With DFT-r2SCAN, we obtain for Nb5O12TaZr2 (P1, no. 1) a unit cell volume of 280.9 Å³ and a number of formula units Z of 1.

Calculations on chalcopyrite MgP2Sn with r2SCANh yield a unit cell volume of 397.8 Å³ and a number of formula units Z of 4.

With DFT-r2SCAN, we obtain for Ce2FeRaS5 (I4/mcm, no. 140) a unit cell volume of 873.0 Å³ and a number of atoms in the cell of 36.

Calculations on Al4IrNi2Rh (Pmm2, no. 25) with DFT-PBEsol yield a unit cell volume of 100.6 Å³, a number of atoms in the cell of 8 and a volume per atom of 12.58 Å³.

With rev-vdW-DF2, we obtain for WTiSTe3 (P3m1) a unit cell volume of 143.4 Å³ and a number of atoms in the cell of 6.

With DFT-HSE06, we obtain for LuNa2O4Sc (P2/m, no. 10) a unit cell volume (8 atoms) of 99.60 Å³ and a volume per atom of 12.45 Å³.

With BEEF-vdW, we obtain for MgBeSi2As4 (I-4) a unit cell volume of 349.6 Å³, a number of formula units Z of 2 and a volume per atom of 21.85 Å³.

Calculations on La2Mg5Si3 (P4mm, no. 99) with WC yield a unit cell volume of 223.2 Å³ and a number of formula units Z of 1.

With DFT-PBEsol, we obtain for Mo6C5 (C2/m) a unit cell volume (Z = 2) of 242.8 Å³.

With DFT-PBEsol, we obtain for TiNiSi2 (Pmn21) a unit cell volume of 101.6 Å³ and a number of atoms in the cell of 8.

With DFT (LDA), we obtain for ZrSe2 (P63/mmc) a unit cell volume of 140.3 Å³ and a number of formula units Z of 2.

Calculations on Ga2LaPdPt (P4/nmm, no. 129) with DFT-r2SCAN yield a unit cell volume (Z = 2) of 195.7 Å³.